Simulation summary

Calculations on yttrium disulfide (C2/m) with r2SCAN+D3(BJ) yield a unit cell volume of 271.6 Å³ and a number of formula units Z of 4.
Calculations on Sn2SSe3 (P-3m1) with MACE-MPA-0+D3(BJ) (machine-learned potential) yield a volume of the unit cell (12 atoms) of 299.7 Å³.
With SevenNet-0 (machine-learned potential), we obtain for HfTiGe₂O₈ (Pm) a unit cell volume (12 atoms) of 207.2 Å³.
Calculations on HfGe₂SiO₈ (Pm) with DFT (r2SCAN) yield a unit cell volume (Z = 1) of 116.4 Å³.
With SOGGA, we obtain for Ta₃NbAsP₃ (Cm) a unit cell volume (16 atoms) of 251.6 Å³.
Calculations on InAlPSb (P3m1) with DFT (r2SCAN) yield a volume of the conventional unit cell of 110.0 Å³ and a number of atoms in the cell of 4.
With DFT (r2SCAN), we obtain for Ti₄ZnIn₃ (P4/mmm) a cell volume V of 145.4 Å³, a number of formula units Z of 1 and a volume per atom of 18.17 Å³.
Calculations on Ni₂TlSe₂ (I4/mmm) with MACE-MPA-0 (machine-learned potential) yield a volume of the conventional unit cell of 202.1 Å³ and a number of formula units Z of 2.
Calculations on Tl2ZrO3 (P21/m) with DFT (r2SCAN) yield a volume of the conventional unit cell of 238.8 Å³ and a number of formula units Z of 2.
With DFT (PBEsol), we obtain for CaCdSi (P6₃/mmc) a conventional cell volume (Z = 2) of 134.6 Å³.
Calculations on hafnium germanate (I4₁/a) with DFT-LDA yield a cell volume V (24 atoms) of 240.2 Å³.
Calculations on BaSrBiAt (R3m) with PET-MAD-S 1.6 (machine-learned potential) yield a volume of the conventional unit cell (hexagonal axes) of 552.5 Å³ and a number of atoms in the cell of 12.
Calculations on YAlSc₄N₆ (Cm) with PET-OMat-S (machine-learned potential) yield a unit cell volume (Z = 2) of 278.3 Å³.
With EAM (force field), we obtain for Co4Ni (I4/m) a unit cell volume (10 atoms) of 111.1 Å³.
Calculations on Li4CuGa3 (P-4m2) with DFT (r2SCAN) yield a volume of the conventional unit cell of 111.1 Å³, a number of formula units Z of 1 and a volume per atom of 13.89 Å³.
Calculations on Mg₁₄SiAs (Amm2) with SevenNet-l3i5 (machine-learned potential) yield a unit cell volume of 701.9 Å³ and a number of atoms in the cell of 32.